First-principles data

hybrid DFT (HSE06) predicts that Fe3O2F4 (C2/m) has a calculated band gap of 1.37 eV.